Computed values

Task: estimate the r2SCAN+rVV10 result for NdSb in Fm-3m (remark: 4f moments left out).
Answer: magnetic moment per formula unit 0.00 μB

Q: What does r2SCAN give for MoCoNi in P3m1 (remark: another spin order may be lower)?
A: The magnetic moment per formula unit is 1.53 μB.